1. BaMnSe₃ (C2/c, No. 15): r²SCAN+rVV10 shifted to the HSE06 gap refractive index extrapolated to infinite wavelength 4.40, electronic contribution to the dielectric constant 19.4, refractive index n (λ = 589 nm) 3.04, long-wavelength birefringence 1.057, Δn at 589 nm 0.529, direct optical absorption onset E_onset at 1 μm⁻¹ 0.22 eV
2. GdBiCu₂O₂Se₂ (P4mm, No. 99): r²SCAN shifted to the HSE06 gap refractive index extrapolated to infinite wavelength 2.98, electronic contribution to the dielectric constant 8.89, refractive index n (λ = 589 nm) 3.32, long-wavelength birefringence 0.097, Δn at 589 nm 0.064, direct optical absorption onset E_onset at 1 μm⁻¹ 1.37 eV
3. KCdZnBr₅ (C2/c, No. 15): r²SCAN+rVV10 shifted to the HSE06 gap refractive index extrapolated to infinite wavelength 1.86, electronic contribution to the dielectric constant 3.45, refractive index n (λ = 589 nm) 1.91, long-wavelength birefringence 0.040, Δn at 589 nm 0.045, ν_d 24
4. ordered PtSe₀.₅S₀.₅ (P4̄m2, No. 115): r²SCAN shifted to the HSE06 gap refractive index extrapolated to infinite wavelength 3.34, electronic contribution to the dielectric constant 11.2, refractive index n (λ = 589 nm) 3.97, long-wavelength birefringence 0.598, Δn at 589 nm 1.151, direct optical absorption onset E_onset at 1 μm⁻¹ 1.90 eV
5. Fr₂TeCl₄ (I4/mmm, No. 139): r²SCAN+rVV10 shifted to the HSE06 gap refractive index extrapolated to infinite wavelength 1.82, electronic contribution to the dielectric constant 3.32, refractive index n (λ = 589 nm) 1.88, long-wavelength birefringence 0.267, Δn at 589 nm 0.313, ν_d 20
6. C22H28I2N4Ni (P-1): r²SCAN+rVV10 shifted to the HSE06 gap refractive index extrapolated to infinite wavelength 1.75, electronic contribution to the dielectric constant 3.06, refractive index n (λ = 589 nm) 1.79, long-wavelength birefringence 0.178, Δn at 589 nm 0.191, ν_d 30
7. BaCd2Ti2O7 (Imm2): r²SCAN shifted to the HSE06 gap refractive index extrapolated to infinite wavelength 2.07, electronic contribution to the dielectric constant 4.29, refractive index n (λ = 589 nm) 2.14, long-wavelength birefringence 0.102, Δn at 589 nm 0.138, ν_d 22
8. Ag₂IF·H₂O (P2₁, No. 4): r²SCAN+rVV10 shifted to the HSE06 gap refractive index extrapolated to infinite wavelength 2.11, electronic contribution to the dielectric constant 4.46, refractive index n (λ = 589 nm) 2.25, long-wavelength birefringence 0.252, Δn at 589 nm 0.378, direct optical absorption onset E_onset at 1 μm⁻¹ 2.32 eV
9. Na5LuMo4O16 (I41/a): r²SCAN shifted to the HSE06 gap refractive index extrapolated to infinite wavelength 1.92, electronic contribution to the dielectric constant 3.67, refractive index n (λ = 589 nm) 1.96, long-wavelength birefringence 0.002, Δn at 589 nm 0.003, ν_d 30
10. AcBiOSe₂ (P4/nmm, No. 129): r²SCAN+rVV10 shifted to the HSE06 gap refractive index extrapolated to infinite wavelength 3.76, electronic contribution to the dielectric constant 14.1, refractive index n (λ = 589 nm) 3.95, long-wavelength birefringence 1.143, Δn at 589 nm 1.032, direct optical absorption onset E_onset at 1 μm⁻¹ 1.03 eV
11. MnInTiSe₃ (P2₁/m, No. 11): r²SCAN shifted to the HSE06 gap refractive index extrapolated to infinite wavelength 3.24, electronic contribution to the dielectric constant 10.5, refractive index n (λ = 589 nm) 4.04, long-wavelength birefringence 0.165, Δn at 589 nm 0.418, direct optical absorption onset E_onset at 1 μm⁻¹ 1.51 eV
12. Mn(HSO₄)₂·H₂O (P2₁/c, No. 14): r²SCAN+U+rVV10 shifted to the HSE06 gap refractive index extrapolated to infinite wavelength 1.60, electronic contribution to the dielectric constant 2.55, refractive index n (λ = 589 nm) 1.61, long-wavelength birefringence 0.034, Δn at 589 nm 0.035, ν_d 79
13. Rb₂AlHF₄ (P4/mmm, No. 123): r²SCAN shifted to the HSE06 gap refractive index extrapolated to infinite wavelength 1.42, electronic contribution to the dielectric constant 2.02, refractive index n (λ = 589 nm) 1.43, long-wavelength birefringence 0.037, Δn at 589 nm 0.040, ν_d 79
14. BaV₂O₅ (Pmmn, No. 59): r²SCAN+U shifted to the HSE06 gap refractive index extrapolated to infinite wavelength 1.98, electronic contribution to the dielectric constant 3.92, refractive index n (λ = 589 nm) 2.04, long-wavelength birefringence 0.130, Δn at 589 nm 0.118, ν_d 23
15. Tl2MnAs2S5 (Cmce): r²SCAN shifted to the HSE06 gap refractive index extrapolated to infinite wavelength 2.64, electronic contribution to the dielectric constant 7.00, refractive index n (λ = 589 nm) 2.90, long-wavelength birefringence 0.166, Δn at 589 nm 0.194, direct optical absorption onset E_onset at 1 μm⁻¹ 2.59 eV
16. Li3Pm3ZrSe8 (R-3m): r²SCAN+rVV10 shifted to the HSE06 gap refractive index extrapolated to infinite wavelength 2.62, electronic contribution to the dielectric constant 6.85, refractive index n (λ = 589 nm) 2.94, long-wavelength birefringence 0.172, Δn at 589 nm 0.287, direct optical absorption onset E_onset at 1 μm⁻¹ 2.31 eV